At the DFT-LDA level, AgPdSc$_{2}$ in Fm$\bar{3}$m shows a unit cell volume of 282.9 Å³ and a number of formula units Z of 4.
At the rigid-ion Morse (force field) level, BaNi$_{2}$O$_{8}$Sr$_{5}$ in C2 shows a unit cell volume of 529.3 Å³ and a number of formula units Z of 2.
According to r²SCAN, AlLaO$_{5}$Ti in C2/m has a unit cell volume of 347.8 Å³, a number of atoms in the cell of 32 and a volume per atom of 10.87 Å³.
At the r²SCAN level, ordered Sn$_{0.025}$Ge$_{0.625}$Si$_{0.35}$ in P$\bar{4}$ shows a unit cell volume (40 atoms) of 882.0 Å³.
According to PET-MAD-S 1.6 (machine-learned potential), GaPt$_{2}$Sb in Pmn2$_{1}$ has a unit cell volume (8 atoms) of 143.6 Å³.
According to HSE, AuC$_{4}$CuRb$_{2}$ in Pmmm has a unit cell volume (Z = 1) of 215.6 Å³.
At the GGA-PBEsol level, ordered Na$_{0.25}$Li$_{0.75}$BC in P$\bar{6}$m2 shows a unit cell volume (12 atoms) of 98.13 Å³.
At the r²SCAN level, F$_{2}$O$_{3}$Sr$_{2}$Ti in P4/nmm shows a unit cell volume (Z = 2) of 224.0 Å³.
At the r²SCAN level, Al$_{2}$GeMo$_{3}$Si$_{3}$ in C2 shows a unit cell volume (Z = 2) of 254.7 Å³ and a volume per atom of 14.15 Å³.
According to GFN1-xTB (tight binding), zinc-blende gallium arsenide has a unit cell volume (8 atoms) of 192.7 Å³ and a volume per atom of 24.09 Å³.
At the r2SCAN+U+rVV10 level, Cl$_{6}$FeMo in P$\bar{3}$1m shows a unit cell volume of 198.2 Å³ and a number of formula units Z of 1.
At the rev-vdW-DF2 level, hafnium pentatelluride in Cmcm shows a unit cell volume of 799.7 Å³, a number of atoms in the cell of 24 and a volume per atom of 33.32 Å³.
According to r²SCAN, copper aluminum disulfide in Cm has a unit cell volume of 147.9 Å³ and a number of formula units Z of 2.
According to TM, WN2 in Fm-3m has a unit cell volume (Z = 4) of 119.1 Å³.
At the HSE level, TaNbO4 in C2/m shows a unit cell volume of 323.3 Å³, a number of atoms in the cell of 24 and a volume per atom of 13.47 Å³.
At the r²SCAN level, AsGaInSb in R3m shows a unit cell volume (hexagonal axes) of 347.1 Å³ and a number of formula units Z of 3.